First-principles data

r2SCAN run on LaMnAs₂ [P4/nmm, No. 129] finished: per-atom electron population of the occupied La(5d) states = 2.1, per-atom electron population of the occupied La(4f) states = 0.2, occupied La 4f band center relative to the Fermi level = -2.11 eV, per-atom electron population of the occupied Mn(3d) states = 5.6, occupied Mn 3d band center relative to the Fermi level = -3.23 eV, per-atom electron population of the occupied As(4s) states = 1.6
r2SCAN run on Mg₆Au₅Zn [Immm, No. 71] finished: per-atom electron population of the occupied Au(5d) states = 9.8, occupied Au 5d band center relative to the Fermi level = -5.13 eV, per-atom electron population of the occupied Zn(3d) states = 10, occupied Zn 3d band center relative to the Fermi level = -7.73 eV
r2SCAN run on La₂FeN₃ [C2/c, No. 15] finished: per-atom electron population of the occupied N(2p) states = 4.1, nitrogen 2p band centre (filled states only, valence band top at zero) = -2.52 eV
r2SCAN+rVV10 run on Cs₄EuSn₃Se₉ [R3, No. 146] finished: per-atom electron population of the occupied Cs(5p) states = 6.0, cesium 5p band centre (filled states only, valence band top at zero) = -9.78 eV, per-atom electron population of the occupied Eu(5d) states = 1.3, per-atom electron population of the occupied Eu(4f) states = 6.9, europium 4f band centre (filled states only, valence band top at zero) = -0.07 eV, per-atom electron population of the occupied Sn(5s) states = 1.3
r2SCAN+rVV10 run on C8H18F6O6P2S2 [R-3m] finished: per-atom electron population of the occupied C(2p) states = 3.0, carbon 2p band centre (filled states only, valence band top at zero) = -4.57 eV, per-atom electron population of the occupied H(1s) states = 0.6, hydrogen 1s band centre (filled states only, valence band top at zero) = -4.50 eV, per-atom electron population of the occupied P(3p) states = 2.1, phosphorus 3p band centre (filled states only, valence band top at zero) = -4.17 eV
r2SCAN run on Tl₂PbCr₂O₈ [R3̄m, No. 166] finished: per-atom electron population of the occupied Tl(6s) states = 1.8, thallium 6s band centre (filled states only, valence band top at zero) = -2.33 eV, per-atom electron population of the occupied Tl(6p) states = 0.5, thallium 6p band centre (filled states only, valence band top at zero) = -3.30 eV, per-atom electron population of the occupied Pb(6s) states = 1.9, lead 6s band centre (filled states only, valence band top at zero) = -5.40 eV
r2SCAN run on Zr₂Ni₃P₃ [Pnma, No. 62] finished: per-atom electron population of the occupied Zr(4d) states = 3.2, occupied Zr 4d band center relative to the Fermi level = -3.30 eV, per-atom electron population of the occupied Ni(3d) states = 8.9, occupied Ni 3d band center relative to the Fermi level = -2.57 eV, per-atom electron population of the occupied P(3p) states = 3.8, occupied P 3p band center relative to the Fermi level = -4.83 eV
r2SCAN run on Sc3IrPd2 [P4/mmm] finished: per-atom electron population of the occupied Sc(3d) states = 1.8, occupied Sc 3d band center relative to the Fermi level = -2.78 eV, per-atom electron population of the occupied Ir(5d) states = 8.1, occupied Ir 5d band center relative to the Fermi level = -3.30 eV, per-atom electron population of the occupied Pd(4d) states = 9.3, occupied Pd 4d band center relative to the Fermi level = -3.72 eV
r2SCAN+rVV10 run on Y₅PTe₄ [I4/mmm, No. 139] finished: per-atom electron population of the occupied Y(4d) states = 2.2, per-atom electron population of the occupied P(3p) states = 4.0, occupied P 3p band center relative to the Fermi level = -3.33 eV, per-atom electron population of the occupied Te(5s) states = 1.6, occupied Te 5s band center relative to the Fermi level = -12.61 eV, per-atom electron population of the occupied Te(5p) states = 4.5
r2SCAN run on PdPtGe2 [P21/m] finished: per-atom electron population of the occupied Ge(4p) states = 2.6, occupied Ge 4p band center relative to the Fermi level = -4.32 eV
r2SCAN+rVV10 run on Rb₂PaI₅Cl [I4mm, No. 107] finished: per-atom electron population of the occupied Rb(4p) states = 6.0, rubidium 4p band centre (filled states only, valence band top at zero) = -11.88 eV, per-atom electron population of the occupied Pa(6d) states = 2.4, per-atom electron population of the occupied Pa(5f) states = 1.9, protactinium 5f band centre (filled states only, valence band top at zero) = -1.06 eV, per-atom electron population of the occupied I(5p) states = 5.3
r2SCAN+rVV10 run on Al₂SiTe [I4̄2d, No. 122] finished: per-atom electron population of the occupied Al(3p) states = 1.8, per-atom electron population of the occupied Si(3p) states = 3.3, silicon 3p band centre (filled states only, valence band top at zero) = -2.01 eV, per-atom electron population of the occupied Te(5s) states = 1.6, tellurium 5s band centre (filled states only, valence band top at zero) = -11.83 eV, per-atom electron population of the occupied Te(5p) states = 4.3
r2SCAN run on SrMgZn [P2₁/c, No. 14] finished: per-atom electron population of the occupied Zn(3d) states = 10, occupied Zn 3d band center relative to the Fermi level = -7.32 eV
r2SCAN run on rhombohedral Th₂Co₇ finished: per-atom electron population of the occupied Th(6d) states = 3.2, occupied Th 6d band center relative to the Fermi level = -2.96 eV, per-atom electron population of the occupied Th(5f) states = 0.7, occupied Th 5f band center relative to the Fermi level = -1.82 eV, per-atom electron population of the occupied Co(3d) states = 7.8, occupied Co 3d band center relative to the Fermi level = -2.43 eV
r2SCAN run on Ba₅Ni [Cm, No. 8] finished: per-atom electron population of the occupied Ba(5p) states = 6.0, occupied Ba 5p band center relative to the Fermi level = -14.53 eV, per-atom electron population of the occupied Ni(3d) states = 9.2, occupied Ni 3d band center relative to the Fermi level = -1.26 eV
r2SCAN run on K₃Lu(PO₄)₂ [P2₁/m, No. 11] finished: per-atom electron population of the occupied K(3p) states = 6.0, potassium 3p band centre (filled states only, valence band top at zero) = -11.40 eV, per-atom electron population of the occupied Lu(5d) states = 1.2, lutetium 5d band centre (filled states only, valence band top at zero) = -3.45 eV, per-atom electron population of the occupied Lu(4f) states = 14, lutetium 4f band centre (filled states only, valence band top at zero) = -2.04 eV
r2SCAN run on halite (NaCl) finished: per-atom electron population of the occupied Cl(3p) states = 5.8, chlorine 3p band centre (filled states only, valence band top at zero) = -0.79 eV
r2SCAN run on SrMnRhGe₂ [I4̄m2, No. 119] finished: per-atom electron population of the occupied Ge(4p) states = 3.3, occupied Ge 4p band center relative to the Fermi level = -2.97 eV
r2SCAN run on SrYMg₂Ni₈ [R3m, No. 160] finished: per-atom electron population of the occupied Y(4d) states = 2.7, occupied Y 4d band center relative to the Fermi level = -2.53 eV, per-atom electron population of the occupied Ni(3d) states = 8.9, occupied Ni 3d band center relative to the Fermi level = -1.71 eV
r2SCAN run on V₅CP₂ [Pbam, No. 55] finished: per-atom electron population of the occupied V(3d) states = 4.1, occupied V 3d band center relative to the Fermi level = -2.39 eV, per-atom electron population of the occupied C(2p) states = 3.3, occupied C 2p band center relative to the Fermi level = -4.50 eV, per-atom electron population of the occupied P(3p) states = 3.7, occupied P 3p band center relative to the Fermi level = -5.14 eV
r2SCAN run on La₂Sc₃In₄ [P2₁/c, No. 14] finished: per-atom electron population of the occupied La(5d) states = 2.1, occupied La 5d band center relative to the Fermi level = -1.48 eV, per-atom electron population of the occupied La(4f) states = 0.1, occupied La 4f band center relative to the Fermi level = -0.84 eV, per-atom electron population of the occupied Sc(3d) states = 1.6, occupied Sc 3d band center relative to the Fermi level = -1.05 eV
r2SCAN run on SrPt₂CuGa [I4̄m2, No. 119] finished: per-atom electron population of the occupied Pt(5d) states = 9.2, occupied Pt 5d band center relative to the Fermi level = -3.31 eV, per-atom electron population of the occupied Cu(3d) states = 9.8, occupied Cu 3d band center relative to the Fermi level = -2.47 eV, per-atom electron population of the occupied Ga(4s) states = 1.4, occupied Ga 4s band center relative to the Fermi level = -6.59 eV
r2SCAN run on ordered Sc₃GeTe₁.₅Se₀.₅ [C2/m, No. 12] finished: per-atom electron population of the occupied Sc(3d) states = 1.8, occupied Sc 3d band center relative to the Fermi level = -2.69 eV, per-atom electron population of the occupied Ge(4s) states = 1.4, occupied Ge 4s band center relative to the Fermi level = -8.67 eV, per-atom electron population of the occupied Ge(4p) states = 3.5, occupied Ge 4p band center relative to the Fermi level = -2.18 eV
r2SCAN run on Ba₃O₂(AsO₄) [Cmc2₁, No. 36] finished: per-atom electron population of the occupied O(2p) states = 5.1, oxygen 2p band centre (filled states only, valence band top at zero) = -2.02 eV